First-principles data

Q: What does r2SCAN+U give for Cu2 O4 Si1 in #141?
A: The volume of the conventional unit cell (Z = 4) is 287.0 Å³.

Q: What does HSE06 hybrid DFT give for CaPtNiGa2 in I-4m2?
A: The unit cell volume is 176.1 Å³, the number of formula units Z is 2 and the volume per atom is 17.61 Å³.

Task: estimate the DFT (PBE) result for intermetallic CaNi4Zn2 in #136.
Answer: cell volume V (Z = 2) 201.7 Å³

Task: estimate the r2SCAN meta-GGA result for AgRe2O8 in P-4m2.
Answer: conventional cell volume (Z = 1) 223.0 Å³

Q: What does PET-MAD-S 1.6 (machine-learned potential) give for indium gallium aluminum phosphide (InGa5Al2P8) in #8?
A: The cell volume is 671.5 Å³ and the number of formula units Z is 2.

Q: What does r2SCAN meta-GGA give for MgBe2F6 in P43212?
A: The conventional cell volume is 491.4 Å³, the number of formula units Z is 4 and the volume per atom is 13.65 Å³.

Task: estimate the HSE06 hybrid DFT result for In2AlSb3 in Cm.
Answer: volume of the conventional unit cell 310.2 Å³ and number of atoms in the cell 12

Task: estimate the DFT-LDA result for Rb2 Sb1 Sc1 Te4 in #10.
Answer: unit cell volume 269.7 Å³, number of atoms in the cell 8 and volume per atom 33.72 Å³